- DyCu4Au (space group F-43m), (111) surface, terminated by 3 Cu over Dy: DFT-r2SCAN vacuum work function 4.7 eV
- α-Ga4GeO8, O self-interstitial (O(i)): DFT-HSE06 zero-phonon line for electron capture in charge state +1 2.77 eV, Franck–Condon relaxation energy on electron trapping by the +1 charge state 2.17 eV
- amorphous 49.6Al2O3·21.2P2O5·23SiO2·6.2La2O3: r²SCAN+rVV10 (remark: a learned potential made the glass; this method failed its lab check; its conductivities tend to be low) vibrational thermal conductivity at 100 K in the Allen–Feldman model 0.425 W/(m K), vibrational thermal conductivity at 150 K in the Allen–Feldman model 0.610 W/(m K), vibrational thermal conductivity at 200 K in the Allen–Feldman model 0.745 W/(m K), vibrational thermal conductivity at 250 K in the Allen–Feldman model 0.844 W/(m K), vibrational thermal conductivity at 400 K in the Allen–Feldman model 1.01 W/(m K), vibrational thermal conductivity at 500 K in the Allen–Feldman model 1.07 W/(m K)
- RbBaSr3MgSbTe4 (space group P4/nmm): DFT-r2SCAN K_0 26 GPa
- TaWCo4 (space group P-3m1), (10-10) surface, film thickness 12.1 Å: EAM (force field) surface energy γ 2.5 J/m^2
- C6H16N6NiS2 (space group P-1): r²SCAN+rVV10 Ni-site V_zz -17.0 ×10²¹ V/m², EFG asymmetry (Ni) 0.81, modulus of the nickel nuclear quadrupole coupling e²Qq/h 66.6 MHz, highest pure quadrupole resonance frequency of nickel 36.8 MHz, S-site V_zz 18.7 ×10²¹ V/m², EFG asymmetry (S) 0.39
- Be6Al2O9 (space group P-31m), (2-1-11) surface: DFT-r2SCAN surface energy γ 1.8 J/m^2
- C16H34N6O4S2 (space group P-1): r²SCAN+rVV10 N 2p orbital occupancy per atom 3.6, normalized first moment of the occupied N 2p projected density of states about the VBM -5.56 eV, S 3p orbital occupancy per atom 4.5, normalized first moment of the occupied S 3p projected density of states about the VBM -1.15 eV
- TlCuPS3 (space group P21/c): DFT-r2SCAN formation energy from the elements -0.4 eV atom⁻¹
- Al3PAsSb (space group Imm2): sX-LDA calculated VBM–CBM gap 1.4 eV
- Ni14ZnGa (space group Amm2): DFT-r2SCAN formation energy from the elements -0.1 eV atom⁻¹
- ordered LaGa3.5Al0.5 (space group P-4m2): DFT-r2SCAN modulus of the aluminum nuclear quadrupole coupling e²Qq/h 7.16 MHz, highest pure quadrupole resonance frequency of aluminum 2.15 MHz